Computed values

formula & space group & method & harmonic heat capacity at 298 K by a learned potential [J/(mol K)] \\
\hline
MgSi2Se5 & Pmma & PET-MAD, harmonic, at constant volume, on a structure that the potential relaxed and DFT didn't & 180.0 \\